First-principles data

crystal  space group  system  method  remark  net magnetization [μ_B/atom]  experimental value
PdAgGa₂  F4̄3m, cubic  -  r2SCAN  -  0.0  -
Co2GeO4  Fd-3m  -  r2SCAN+U  -  0.0  -
PrIrCl  R3̄m, rhombohedral  -  r2SCAN+D4  4f moments left out  0.0  -
Ni₁₄GaAs  P4/mmm, tetragonal  -  r2SCAN  the magnetic order is undecided  0.5  -
SiBC₂  P4̄m2, tetragonal  -  r2SCAN  -  0.0  -
orthorhombic bismuth manganite  -  -  r2SCAN  -  0.8  BiMnO3 (phase not stated): saturation moment per atom = 0.72 μB (bulk, low temperature, per perovskite unit cell)
NiLi7  Fm-3m  on the lattice of NiAg7  HISS  -  0.1  -
Ta8MnFeP2  P4/m  2 + 2 superlattice  PBEsol  -  0.1  -
Fr₂FeTe₂  Ibam, orthorhombic  -  r2SCAN+rVV10  -  0.0  -
MgNi₂Pt₉  P4/mmm, tetragonal  -  r2SCAN  -  0.0  -
MnNiPtAl  F4̄3m, cubic  -  PBEsol  -  1.0  -
SrNi3O4  Pm-3n  on the lattice of CaNi3O4  r2SCAN  -  0.2  -
K2NpTiO6  Fm-3m  -  r2SCAN  -  0.0  -
CoGa2S4  I-4  -  r2SCAN  -  0.0  -
AlB2-type plutonium diboride  -  ε_[0001] = +2%, uniaxial  HSE06  not the ground state  1.6  -
HfZr8Os3B12  Pmm2  -  r2SCAN  -  0.0  -
SrLaCo  Cmcm  (100) surface, 7.8 Å film  HSE06  -  0.2  -
BaPbGe  P2/m, monoclinic  -  r2SCAN+rVV10  -  0.0  -
TiTa3Nb2  Cmmm  -  PBEsol  -  0.0  -
YNiTl  Pmma, orthorhombic  -  r2SCAN  -  0.0  -
Ni₅Ir  P6̄2m, hexagonal  -  r2SCAN  -  0.8  -
K₂AuP  Cmcm, orthorhombic  -  r2SCAN+rVV10  -  0.0  -
CrFe₂Ni  P4/mmm, tetragonal  P = 2.5 GPa  r2SCAN  doubtful  0.5  -
Cs₂Pd₃  C2/m, monoclinic  -  r2SCAN  the magnetic order is undecided  0.0  -
UPdGe  Pnma, orthorhombic  -  r2SCAN  -  0.0  -
W₃MoMn₈  P3m1, trigonal  -  r2SCAN  -  0.0  -
HgZnO₂  R3̄m, rhombohedral  -  r2SCAN  -  0.0  -
TiCu₃Al₂  P4/mmm, tetragonal  -  HSE06  -  0.2  -
CsFeTiSe₃  P2₁/m, monoclinic  -  r2SCAN+rVV10  -  0.5  -
Cu₄CdZnSn₂S₈  P4̄2m, tetragonal  -  r2SCAN  -  0.0  -
SnSe₃  P2₁/m, monoclinic  -  optB86b-vdW  -  0.0  -
La₅Pb₃As  P6₃/mcm, hexagonal  -  r2SCAN  -  0.0  -